First-principles data

compound  space group  theory  calculated bandgap difference (lowest direct − fundamental, DD-RSH-CAM) [eV]
trigonal Li2BaS2  P-3m1  DD-RSH-CAM with spin-orbit coupling  0.37
orthorhombic NaMgBrCl2  Pnma  DD-RSH-CAM with spin-orbit coupling  0.00
rhombohedral Sr4MgTe5  R-3m  DD-RSH-CAM with spin-orbit coupling  0.69
rhombohedral BaCa2(AsO4)2  R-3  DD-RSH-CAM with spin-orbit coupling  0.06